Simulation summary

## W2Si3O12 (space group P1)
an optimally tuned hybrid (PBE-based, with a spin-orbit correction) results
calculated band gap indirectness (E_dir − Eg) from the optimally tuned hybrid: 0.01 eV

## MoSb2O6 (space group P-1, #2)
an optimally tuned hybrid (PBE-based, with a spin-orbit correction) results
calculated band gap indirectness (E_dir − Eg) from the optimally tuned hybrid: 0.00 eV

## tetragonal NaNbO3 (space group P4/mbm)
an optimally tuned hybrid (PBE-based, with a spin-orbit correction) results
calculated band gap indirectness (E_dir − Eg) from the optimally tuned hybrid: 0.37 eV

## RuAsTe (space group P21/c, #14)
an optimally tuned hybrid (PBE-based, with a spin-orbit correction) results
calculated band gap indirectness (E_dir − Eg) from the optimally tuned hybrid: 0.28 eV